First-principles data

r2SCANh gives Hf5Sn3 (P63/mcm) a cell volume V of 348.2 Å³ and a number of atoms in the cell of 16. DFT-LDA predicts that tetragonal Cd2SSe (P-4m2) has a cell volume of 207.4 Å³ and a number of atoms in the cell of 8. GGA-PBEsol predicts that tetragonal YSi2TaO8 (I-4m2) has a volume of the unit cell of 263.6 Å³ and a number of atoms in the cell of 24. r2SCAN meta-GGA gives tetragonal NbZr3O8 (I4/mmm) a cell volume V of 259.4 Å³ and a number of formula units Z of 2. HSE06 hybrid DFT gives monoclinic K2Ti6O13 (C2/m) a volume of the unit cell (84 atoms) of 1269 Å³. r2SCAN meta-GGA predicts that orthorhombic Nb5Pd (Cmmm) has a cell volume of 208.5 Å³ and a number of atoms in the cell of 12. vdW-DF2 predicts that Hg2Zn3S3Te2 (Cm) has a volume of the unit cell of 572.6 Å³ and a number of formula units Z of 2. GGA-PBE gives monoclinic TiSiCO6 (P2) a unit cell volume (Z = 1) of 122.4 Å³.